Computed values

Compound  Space group  Functional  Remark  Result
CaSrSSe  R3m  r2SCAN+D3(BJ)-ATM  -  conventional cell volume (hexagonal axes) 317.3 Å³; number of formula units Z 3
TaVMn  Imma  r2SCAN+rVV10  -  conventional cell volume (Z = 4) 169.2 Å³; volume per atom 14.10 Å³
Pd3Mg2LiSb3  Imm2  r2SCAN  -  conventional cell volume 367.0 Å³; number of atoms in the cell 18; volume per atom 20.39 Å³
Hg5BeS4Te2  P3m1  r2SCAN  doubtful  conventional cell volume (12 atoms) 324.0 Å³
MgGeO2  P4mm  LDA  -  conventional cell volume (Z = 1) 56.51 Å³
perovskite TaSrNO2  I4/mcm  MACE-MPA-0 (machine-learned potential)  -  conventional cell volume 267.2 Å³; number of formula units Z 4
ScCsSTe  R3m  WC  -  conventional cell volume (hexagonal axes) 351.8 Å³; number of atoms in the cell 12
ZnAs2  P21/c  r2SCAN+D3  -  conventional cell volume 547.9 Å³; number of atoms in the cell 24